DFT results

Sr2AuGa2 (C2/m)
functional: r2SCAN
bulk modulus B: 39 GPa